Simulation summary

We ran r²SCAN on NaMg5CdInO8 (P-1) and found that its unit cell volume is 166.4 Å³ and its number of atoms in the cell is 16. We ran r²SCAN+rVV10 on Cs2TlInI6 (R-3) and found that its conventional cell volume (hexagonal axes, Z = 3) is 1372 Å³. When orthorhombic KNb3O8 (#63) is calculated with r²SCAN, the volume of the conventional unit cell is 726.2 Å³, the number of formula units Z is 4 and the volume per atom is 15.13 Å³. When cubic HfPtZn2 (#225) is calculated with SOGGA, the unit cell volume is 238.9 Å³ and the number of formula units Z is 4. When rhombohedral CsScSe2 (#160) is calculated with HSE, the volume of the unit cell (hexagonal axes) is 351.7 Å³, the number of formula units Z is 3 and the volume per atom is 29.31 Å³. When tetragonal Cs2CdI4 (#122) is calculated with r²SCAN+rVV10, the cell volume V is 1473 Å³ and the number of formula units Z is 4. We ran r²SCAN+rVV10 on triclinic ScSeS (#2) and found that its unit-cell volume is 126.5 Å³, its number of formula units Z is 2 and its volume per atom is 21.08 Å³. When Ni7Al (Fm-3m) is calculated with r²SCAN, the unit cell volume is 344.0 Å³ and the number of atoms in the cell is 32. We ran GGA-PBE on TiNbC (P3m1) and found that its unit cell volume (Z = 1) is 41.01 Å³. When orthorhombic HfTiZnN (#63) is calculated with HSE, the volume of the unit cell is 219.5 Å³, the number of atoms in the cell is 16 and the volume per atom is 13.72 Å³. When cubic Pb2NbIrO6 (#225) is calculated with HSE, the cell volume V (Z = 4) is 512.6 Å³. We ran GGA-PBEsol on trigonal CrFeBi2 (#164) and found that its unit cell volume (4 atoms) is 81.00 Å³ and its volume per atom is 20.25 Å³.